{"compound": "Sc2MoInC (scandium molybdenum indium carbide)", "space_group": "P4/mmm", "method": "r²SCAN", "Vzz(C) [×10²¹ V/m²]": -2.38, "carbon electric field gradient (EFG) asymmetry parameter": 0.00}
{"compound": "Ta4Rh2N (tantalum rhodium nitride)", "space_group": "Fd-3m", "method": "r²SCAN", "Vzz(Rh) [×10²¹ V/m²]": -1.58, "rhodium electric field gradient (EFG) asymmetry parameter": 0.00, "Vzz(N) [×10²¹ V/m²]": 0.45, "nitrogen electric field gradient (EFG) asymmetry parameter": 0.00, "N quadrupolar coupling constant CQ (absolute value) [MHz]": 0.221, "highest nuclear quadrupole resonance frequency of nitrogen [MHz]": 0.166}